* LaNi4Zn2 (I4/mmm), (101) surface, 11.7 Å film: PBEsol surface energy γ 1.66 J m-2
* Cs3K3MnBr8 (R-3m): r²SCAN+U+rVV10 atomic volume 41.0 Å3/atom
* Sn3PbSi2 (Imm2): r2SCAN a-axis length 4.396 angstrom, b-axis lattice constant 4.431 angstrom, length of lattice vector c 18.89 angstrom, density 5.590 g/cm³, mean nearest-neighbor separation 2.676 angstrom, minimum first-shell coordination distance d$_{min}$ of Pb 2.692 angstrom
* potassium plutonium oxide K$_2$PuO$_4$ (I4/mmm): r2SCAN calculated E$_g$ (direct) 0.74 eV, bandgap calculated with spin–orbit coupling (SOC) 0.23 eV
* yttrium rhodium iridium boride Y$_2$Rh$_2$Ir$_3$B$_4$ (Fmmm): r2SCAN Y-4d N(E$_F$) per eV per Y atom 0.57, Rh-4d N(E$_F$) per eV per Rh atom 0.20, Ir-5d N(E$_F$) per eV per Ir atom 0.20, B-2p N(E$_F$) per eV per B atom 0.13
* AgMo6Se4S4 (P1): r2SCAN number of electrons in occupied 4d states per Ag atom 9.8, Ag 4d-band center vs. E$_F$ (occupied states) -3.95 eV, number of electrons in occupied 4d states per Mo atom 5.2, Mo 4d-band center vs. E$_F$ (occupied states) -2.60 eV, number of electrons in occupied 4p states per Se atom 4.4, Se 4p-band center vs. E$_F$ (occupied states) -3.24 eV
* MnGaAl (P42/mmc): r2SCAN formation energy -0.17 eV atom⁻¹
* Ir-Cu-Al compound IrCuAl$_3$ (I4mm): HSE06 DOS within ~0.2 eV of E$_F$ 0.260 states/eV per atom, modulus of rigidity (Hill average) 40.29 GPa, aggregate Young's modulus Y (VRH) 110.4 GPa, elastic stiffness c11 251.1 GPa, elastic stiffness c12 93.89 GPa, elastic stiffness c13 115.0 GPa
* lead magnesium sulfide Pb$_3$MgS$_4$ (Amm2): LDA formation energy -0.75 eV atom⁻¹
* Ce-Cu-In compound CeCuIn (P$\bar{6}$2m), (11$\bar{2}$1) slab: RPBE DFT-RPBE COOH adsorption energy -1.46 eV, DFT-RPBE HCOO adsorption energy -2.77 eV, COOH adsorption energy minus HCOO adsorption energy using the RPBE functional 1.311 eV
* cerium manganese plutonium oxide CeMnPuO$_6$ (P4$_2$nm): r²SCAN+U formation energy -2.85 eV atom⁻¹
* barium magnesium antimonide Ba$_2$Mg$_2$Sb$_3$ (C2/m): HSE06 with spin–orbit coupling 600 K thermoelectric power (TEP) without doping 19 μV/K, 900 K thermoelectric power (TEP) without doping 37 μV/K